crystal, space group, functional, remark, result
AuIn2, Fm-3m, OFR2, -, unit-cell volume 279.4 Å³; number of atoms in the cell 12
Fe3 Ir2 Sb5 Ta5, Imm2, PBE, -, cell volume 561.9 Å³; number of formula units Z 2; volume per atom 18.73 Å³
F7 Hf1 Hg1 Mn1, Cmcm, PBE+U, -, volume of the unit cell (Z = 4) 608.8 Å³
Br2 Cd1 I2 Pb1, C2/m, MACE-MPA-0+D3(BJ) (machine-learned potential), -, cell volume 425.0 Å³; number of atoms in the cell 12; volume per atom 35.42 Å³
Ca1 Ga3 Li1 Ru1, R3m, r2SCAN+SOC, -, "unit-cell volume (hexagonal axes, 18 atoms) 315.3 Å³"
Ge1 O6 Sc2 Zn1, R3̄, LDA, -, "cell volume V (hexagonal axes, Z = 3) 314.8 Å³; volume per atom 10.49 Å³"
S1 Se1 Sn6 Te4, Cm, MACE-MPA-0 (machine-learned potential), -, cell volume V 854.5 Å³; number of formula units Z 2
Ge2 Se1 Te1, Pm, PBEsol, -, cell volume 101.1 Å³; number of formula units Z 1; volume per atom 25.27 Å³
Cd1 Cs1 Dy1 Se3, Cmcm, revPBE, -, unit cell volume 829.9 Å³; number of formula units Z 4; volume per atom 34.58 Å³
Cs2 Ge1 S3, C2/m, r2SCAN+rVV10, -, unit cell volume (Z = 4) 800.9 Å³; volume per atom 33.37 Å³
PbSnSTe, R3m, SevenNet-l3i5 (machine-learned potential), -, "unit cell volume (hexagonal axes, 12 atoms) 355.6 Å³"
Hg1 Pb6 Se8 Zn1, P2/m, PBE, -, cell volume 471.9 Å³; number of formula units Z 1; volume per atom 29.49 Å³
HgTe (mercury telluride), P6₄22, LDA, -, volume of the conventional unit cell 181.3 Å³; number of formula units Z 3
Zn2Cd2SSe2Te, P1, PET-OMat-S (machine-learned potential), -, volume of the conventional unit cell 216.6 Å³; number of formula units Z 1
Al2 Bi1 O6 Ti1, R3, CHGNet 0.3.0 (machine-learned potential), -, "unit cell volume (hexagonal axes, 30 atoms) 319.3 Å³; volume per atom 10.64 Å³"
Au1 In1 Mg2, P4/mmm, mBEEF, -, volume of the unit cell (Z = 1) 76.78 Å³
argyrodite-type Ag₇AsS₆, -, BLYP, it relaxed far from the starting structure, cell volume V 1639 Å³; number of formula units Z 4
Ca1 Co2 P1 Si1, I4mm, LDA, -, unit-cell volume (Z = 2) 134.9 Å³
Cu1 Ga1 Mg14, P6̄m2, r2SCAN, -, cell volume V (16 atoms) 334.7 Å³; volume per atom 20.92 Å³
Mo1 Nb1 S4, Pm, rev-vdW-DF2, -, unit-cell volume (6 atoms) 110.0 Å³
Hg1 Mg2 S2 Te1, P3m1, LDA, -, cell volume (12 atoms) 313.5 Å³
Na2PbI4, Cmmm, HSE06, -, cell volume V (Z = 2) 561.6 Å³
MoWC2, R-3m, PET-MAD-S 1.6 (machine-learned potential), -, unit cell volume (hexagonal axes) 124.7 Å³; number of formula units Z 3; volume per atom 10.39 Å³
Nb5 S4, I4/m, r2SCAN+rVV10, -, conventional cell volume 308.2 Å³; number of atoms in the cell 18